compound; symmetry; functional; result
zinc-blende CRu; -; r²SCAN; "volume of the unit cell 92.96 Å³; number of formula units Z 4"
In7P3Sb4; Imm2; MACE-MPA-0 (machine-learned potential); conventional cell volume (Z = 2) 888.5 Å³
CdLiPtSn; F-43m; LDA; cell volume (Z = 4) 265.6 Å³
CdPb2S2Se; P-3m1; PET-OMat-S (machine-learned potential); "cell volume (Z = 1) 154.5 Å³; volume per atom 25.75 Å³"